First-principles data

Calculations on NbCoGa2 in P4/mmm (keeping the VCoGa2 lattice) with DFT-PBEsol yield a lowest Γ-point phonon frequency excluding acoustic modes (imaginary reported as negative) of 148.6 cm-1.

With PET-MAD-S 1.6 (machine-learned potential), we obtain for Na2LiRhH6 in P-3m1 (+0.8% (0001) biaxial strain) a lowest Γ-point phonon frequency excluding acoustic modes (imaginary reported as negative) of -89.37 cm-1.